Computed values

FeB-type zirconium monogermanide; GGA-PBEsol; unit cell volume 146.7 Å³; number of atoms in the cell 8
MgCd2ZnSe4 (R3m, no. 160); r2SCAN meta-GGA; unit-cell volume (hexagonal axes) 639.9 Å³; number of formula units Z 3; volume per atom 26.66 Å³
HfTaAg (P4/nmm, no. 129); GGA-PBEsol; unit cell volume 110.1 Å³; number of formula units Z 2
VCo2Ga3 (P4/mmm, no. 123); PET-OMat-S (machine-learned potential); unit cell volume 76.34 Å³; number of atoms in the cell 6; volume per atom 12.72 Å³
RuMn (P4/mmm, no. 123); HSE06 hybrid DFT (remark: doubtful: it relaxed to a cell whose proportions differ from the given one's by over 8%); unit cell volume (Z = 1) 29.86 Å³
K2TaSbO6 (P23, no. 195); r2SCAN meta-GGA; cell volume V 903.0 Å³; number of atoms in the cell 60
Mn2Fe4CoNi (P4mm, no. 99); SevenNet-l3i5 (machine-learned potential) (remark: doubtful: it relaxed to a cell whose proportions differ from the given one's by over 8%); cell volume 89.24 Å³; number of formula units Z 1; volume per atom 11.16 Å³
Sr2(C2HO4)2(C2O4)·2H2O (P21/c); r2SCAN meta-GGA; volume of the conventional unit cell (Z = 2) 612.6 Å³
calcium ferrate(IV) (Pnma, no. 62); r2SCAN+U; unit cell volume (20 atoms) 214.2 Å³
K2LaS4Cl (I-42d, no. 122); r2SCAN meta-GGA; unit cell volume (Z = 4) 914.9 Å³
rocksalt calcium oxide; r2SCAN meta-GGA; unit cell volume (Z = 4) 110.2 Å³; volume per atom 13.78 Å³
Li3BaCaPN4 (P21); r2SCAN meta-GGA; unit cell volume 263.8 Å³; number of formula units Z 2
TiMoC2 (R-3m, no. 166); r2SCAN meta-GGA; volume of the conventional unit cell (hexagonal axes) 122.0 Å³; number of atoms in the cell 12; volume per atom 10.17 Å³
Na2CdSn (P63/mmc); r2SCAN meta-GGA; unit-cell volume 217.6 Å³; number of atoms in the cell 8
BeCu2BrCl3 (Cm); r2SCAN meta-GGA; unit-cell volume (14 atoms) 294.1 Å³; volume per atom 21.01 Å³
Y(SeO3)F (P21/m); HSE06 hybrid DFT; volume of the conventional unit cell (Z = 2) 201.2 Å³; volume per atom 16.77 Å³
B2 RuAl (Pm-3m); rev-vdW-DF2; unit cell volume (Z = 1) 27.08 Å³
Ba2SrRuS6 (I4/m, no. 87); SevenNet-l3i5 (machine-learned potential); unit cell volume 504.6 Å³; number of formula units Z 2; volume per atom 25.23 Å³
Na2Y3CuGe3 (Amm2, no. 38); r2SCAN meta-GGA; unit cell volume 398.2 Å³; number of formula units Z 2
calcium magnesium tungstate (P2_1/c, no. 14); CHGNet 0.3.0 (machine-learned potential); unit cell volume 241.1 Å³; number of formula units Z 2; volume per atom 12.05 Å³
LiNiP (P4/nmm); r2SCAN+rVV10; unit cell volume (Z = 2) 78.54 Å³
Ru3PdAl4 (Im-3m, no. 229); PET-OMAD-S (machine-learned potential); unit cell volume (Z = 2) 211.9 Å³
Mg5Au (R32, no. 155); EAM (force field); cell volume V (hexagonal axes) 382.7 Å³; number of formula units Z 3; volume per atom 21.26 Å³
SnGe2N4 (P2_1/m, no. 11); PET-OMAD-S (machine-learned potential); volume of the conventional unit cell (14 atoms) 192.3 Å³